According to r2SCAN+rVV10, C12H8N2O4S (C2/c) has an average atomic basin volume of carbon from Bader analysis of 10.4 Å³, an average atomic basin volume of hydrogen from Bader analysis of 5.9 Å³, an average atomic basin volume of oxygen from Bader analysis of 15.5 Å³, an average atomic basin volume of nitrogen from Bader analysis of 7.1 Å³ and an average atomic basin volume of sulfur from Bader analysis of 25.0 Å³.

According to r2SCAN+U, Mn2VO5 (C2/c) has an average atomic basin volume of manganese from Bader analysis of 9.2 Å³, an average atomic basin volume of vanadium from Bader analysis of 7.6 Å³ and an average atomic basin volume of oxygen from Bader analysis of 14.5 Å³.

According to r2SCAN, TiCuAl (P-62m) has an average atomic basin volume of titanium from Bader analysis of 11.4 Å³, an average atomic basin volume of copper from Bader analysis of 20.7 Å³ and an average atomic basin volume of aluminum from Bader analysis of 11.2 Å³.

According to r2SCAN, AuGe$_{4}$Pt$_{2}$ (C2/m) has an average atomic basin volume of platinum from Bader analysis of 21.0 Å³, an average atomic basin volume of gold from Bader analysis of 22.9 Å³ and an average atomic basin volume of germanium from Bader analysis of 16.1 Å³.

According to r2SCAN, Ba$_{2}$InMg$_{3}$ (R$\bar{3}$m) has an average atomic basin volume of barium from Bader analysis of 32.4 Å³, an average atomic basin volume of magnesium from Bader analysis of 27.2 Å³ and an average atomic basin volume of indium from Bader analysis of 50.0 Å³.

According to r2SCAN+rVV10, MgGa2I8 (C2/m) has an average atomic basin volume of magnesium from Bader analysis of 6.6 Å³, an average atomic basin volume of gallium from Bader analysis of 15.3 Å³ and an average atomic basin volume of iodine from Bader analysis of 48.9 Å³.

According to r2SCAN, CoMgRhTi (F$\bar{4}$3m) has an average atomic basin volume of magnesium from Bader analysis of 4.9 Å³, an average atomic basin volume of titanium from Bader analysis of 9.9 Å³, an average atomic basin volume of cobalt from Bader analysis of 17.3 Å³ and an average atomic basin volume of rhodium from Bader analysis of 23.4 Å³.

According to r2SCAN, CuPd (R$\bar{3}$m) has an average atomic basin volume of palladium from Bader analysis of 15.1 Å³ and an average atomic basin volume of copper from Bader analysis of 11.6 Å³.

According to r2SCAN, Al$_{5}$AuLaNi (Imm2) has an average atomic basin volume of lanthanum from Bader analysis of 22.6 Å³, an average atomic basin volume of nickel from Bader analysis of 28.2 Å³, an average atomic basin volume of gold from Bader analysis of 35.4 Å³ and an average atomic basin volume of aluminum from Bader analysis of 11.8 Å³.

According to r2SCAN, AgGa$_{2}$RhSc$_{4}$ (R$\bar{3}$m) has an average atomic basin volume of scandium from Bader analysis of 11.5 Å³, an average atomic basin volume of rhodium from Bader analysis of 27.6 Å³, an average atomic basin volume of silver from Bader analysis of 25.3 Å³ and an average atomic basin volume of gallium from Bader analysis of 24.6 Å³.

According to r2SCAN, Co$_{2}$Ga$_{4}$Ni (I4/mmm) has an average atomic basin volume of cobalt from Bader analysis of 12.6 Å³, an average atomic basin volume of nickel from Bader analysis of 12.6 Å³ and an average atomic basin volume of gallium from Bader analysis of 13.4 Å³.

At the r2SCAN level, NiP$_{2}$ (Pnnm) shows an average atomic basin volume of nickel from Bader analysis of 10.4 Å³ and an average atomic basin volume of phosphorus from Bader analysis of 15.4 Å³.